Calculations on Sr4SeTe3 in Cmmm (constrained to the Ca4SeTe3 lattice) with HSE06 hybrid DFT yield a calculated minimum direct energy gap of 2.051 eV.
With r²SCAN+rVV10, we obtain for InYPbBr6 in P-31c an energy separation ΔE to the next valence band of 0.00 eV.
Calculations on negative charge carriers (e⁻) in BaCl2·2H2O in P2_1/c with r²SCAN + SOC yield a Seebeck coefficient α for a doping density of 1e+18/cm³ at 900 K of -524 μV K⁻¹, a Seebeck coefficient α for a doping density of 1e+19/cm³ at 900 K of -328 μV K⁻¹ and a Seebeck coefficient α for a doping density of 1e+20/cm³ at 900 K of -148 μV K⁻¹.
With r2SCAN meta-GGA, we obtain for Mg2Cd2STe3 in Pmm2 a lowest zone-center optical phonon frequency (negative if imaginary) of 34.84 cm-1, a lattice thermal conductivity (κxx + κyy + κzz)/3 at 300 K of 4.704 W/mK and a Tr(κL)/3 at 300 K with zero isotopic mass variance of 4.806 W/mK.